According to r2SCAN with HSE06 band edges, Si on Al's site in GaAlO3 in Pna21 (site 4a at 0.18 0.47 0.2, in the growth that favours it most) has a defect formation energy E^f for a mid-gap Fermi level of 0.10 eV. At the r2SCAN with HSE06 band edges level, a Se$_\text{S}$ center in IrSbS in #61 (in the growth that favours it most) shows a defect formation energy E^f for a mid-gap Fermi level of 0.11 eV. According to r2SCAN+rVV10 with HSE06 band edges, F on O's site in C6H6N4O3Pb in P-1 (site 2i at 0.21 0.11 0.02, in equilibrium with the phases into which the crystal would decompose) has a defect formation energy E^f for a mid-gap Fermi level of 1.04 eV. At the r2SCAN with HSE06 band edges level, a Cd$_\text{S}$ center in CdMg$_{2}$S$_{3}$ in #43 (site 16b at 0.0 0.25 0.37, in the growth that favours it most) (remark: further charges may be stable) shows a defect formation energy E^f for a mid-gap Fermi level of 2.66 eV. At the r2SCAN with HSE06 band edges level, Sn on As's site in AgSnO(AsO4) in C2/c (in equilibrium with the phases into which the crystal would decompose) (remark: further charges may be stable) shows a defect formation energy E^f for a mid-gap Fermi level of 2.44 eV. According to r2SCAN with HSE06 band edges, an O$_\text{F}$ center in TiSr$_{2}$O$_{3}$F$_{2}$ in #129 (site 2c at 0.25 0.25 0.56, in the growth that favours it most) (remark: further charges may be stable) has a defect formation energy E^f for a mid-gap Fermi level of -0.16 eV. According to r2SCAN with HSE06 band edges, a Li$_\text{Sr}$ center in Be$_{2}$SrN$_{2}$ in #140 (in the growth that favours it most) (remark: further charges may be stable) has a defect formation energy E^f for a mid-gap Fermi level of 1.84 eV. At the r2SCAN+rVV10 with HSE06 band edges level, a H$_\text{i}$ center in YCaLiBr$_{6}$ in #163 (in the growth that favours it most) shows a defect formation energy E^f for a mid-gap Fermi level of 2.09 eV. According to r2SCAN with HSE06 band edges, a H$_\text{i}$ center in ordered Mg$_{0.25}$Zn$_{0.75}$S in #121 (in the growth that favours it most) has a defect formation energy E^f for a mid-gap Fermi level of 1.97 eV. At the r2SCAN+rVV10 with HSE06 band edges level, a V$_\text{P}$ center in black elemental phosphorus in #64 (in the growth that favours it most) shows a defect formation energy E^f for a mid-gap Fermi level of 1.57 eV. At the r2SCAN with HSE06 band edges level, interstitial H in Zn2GeSiP4 in I-4 (in the growth that favours it most) shows a defect formation energy E^f for a mid-gap Fermi level of 1.73 eV. According to r2SCAN+rVV10 with HSE06 band edges, S vacancy in Mo2Se3S in P-6m2 (in the growth that favours it most) has a defect formation energy E^f for a mid-gap Fermi level of 1.99 eV. At the r2SCAN with HSE06 band edges level, a V$_\text{N}$ center in layered hexagonal MoMgN$_{2}$ (in the growth that favours it most) shows a defect formation energy E^f for a mid-gap Fermi level of 1.53 eV. According to r2SCAN with HSE06 band edges, V_Ge in Dy3AgGeS7 in P63 (in the growth environment that most promotes this defect) (remark: further charges may be stable) has a defect formation energy E^f for a mid-gap Fermi level of 2.40 eV. At the r2SCAN+rVV10 with HSE06 band edges level, a C$_\text{P}$ center in ZnSr$_{2}$P$_{2}$ in #36 (site 4a at 0 0.17 0.72, in the growth that favours it most) shows a defect formation energy E^f for a mid-gap Fermi level of 2.34 eV. At the r2SCAN with HSE06 band edges level, a Zn$_\text{Cu}$ center in Cu$_{2}$ZnSiS$_{4}$ (CZSiS) in #31 (in the growth that favours it most) shows a defect formation energy E^f for a mid-gap Fermi level of 0.91 eV. According to r2SCAN with HSE06 band edges, Mg on Y's site in Y(BH4)3 in Fm-3c (in equilibrium with the phases into which the crystal would decompose) has a defect formation energy E^f for a mid-gap Fermi level of 2.86 eV. At the r2SCAN with HSE06 band edges level, a Ge$_\text{P}$ center in Ga$_{2}$CaP$_{2}$ in #194 (in the growth that favours it most) shows a defect formation energy E^f for a mid-gap Fermi level of -0.14 eV. According to r2SCAN with HSE06 band edges, a V$_\text{C}$ center in CaC$_{2}$O$_{4}$ (calcium ethanedioate) in #53 (site 4h at 0 0.43 0.93, in the growth that favours it most) has a defect formation energy E^f for a mid-gap Fermi level of 3.23 eV. According to r2SCAN with HSE06 band edges, a N$_\text{O}$ center in Sn$_{2}$MgO$_{3}$ in #62 (site 4c at 0.09 0.25 0.05, in the growth that favours it most) (remark: further charges may be stable) has a defect formation energy E^f for a mid-gap Fermi level of 1.62 eV. According to r2SCAN+rVV10 with HSE06 band edges, a V$_\text{S}$ center in Ga$_{2}$TeS$_{2}$ in #9 (site 4a at 0.19 0.09 0.61, in the growth that favours it most) has a defect formation energy E^f for a mid-gap Fermi level of 0.94 eV. At the r2SCAN+rVV10 with HSE06 band edges level, I vacancy in CuC3NH4I in P-1 (in equilibrium with the phases into which the crystal would decompose) (remark: further charges may be stable) shows a defect formation energy E^f for a mid-gap Fermi level of 1.19 eV. At the r2SCAN with HSE06 band edges level, a H$_\text{i}$ center in PbSb2O6-type calcium metaantimonate in #162 (in the growth that favours it most) (remark: further charges may be stable) shows a defect formation energy E^f for a mid-gap Fermi level of -0.26 eV. At the r2SCAN+rVV10 with HSE06 band edges level, Mg on In's site in wurtzite InAs in P63mc (in the growth that favours it most) shows a defect formation energy E^f for a mid-gap Fermi level of 0.53 eV. At the r2SCAN+rVV10 with HSE06 band edges level, a N$_\text{S}$ center in SmCsSiS$_{4}$ in #19 (site 4a at 0.11 0.25 0.85, in the growth that favours it most) shows a defect formation energy E^f for a mid-gap Fermi level of 1.91 eV. At the r2SCAN with HSE06 band edges level, a Zr$_\text{Pr}$ center in Sc$_{2}$Pr$_{2}$BaO$_{7}$ in #136 (in the growth that favours it most) shows a defect formation energy E^f for a mid-gap Fermi level of -0.39 eV. According to r2SCAN+rVV10 with HSE06 band edges, a Zn$_\text{Hg}$ center in ordered Mg$_{0.25}$Hg$_{0.25}$Zn$_{0.5}$Se in #121 (in the growth that favours it most) has a defect formation energy E^f for a mid-gap Fermi level of -0.03 eV. According to r2SCAN with HSE06 band edges, F vacancy in DyOF in R-3m (in the growth that favours it most) (remark: further charges may be stable) has a defect formation energy E^f for a mid-gap Fermi level of -1.25 eV. At the r2SCAN+rVV10 with HSE06 band edges level, a V$_\text{B}$ center in h-boron nitride in #194 (in the growth that favours it most) shows a defect formation energy E^f for a mid-gap Fermi level of 7.15 eV. According to r2SCAN with HSE06 band edges, Mg on Ga's site in CuGaSeS in I212121 (in the growth that favours it most) has a defect formation energy E^f for a mid-gap Fermi level of 0.16 eV. At the r2SCAN+rVV10 with HSE06 band edges level, a Mg$_\text{Cd}$ center in ordered Mg$_{0.5}$Cd$_{0.5}$Se in #156 (in the growth that favours it most) shows a defect formation energy E^f for a mid-gap Fermi level of -0.01 eV. At the r2SCAN with HSE06 band edges level, interstitial Bi in Bi4V2O11 in P-1 (in the growth that favours it most) (remark: further charges may be stable) shows a defect formation energy E^f for a mid-gap Fermi level of 1.69 eV.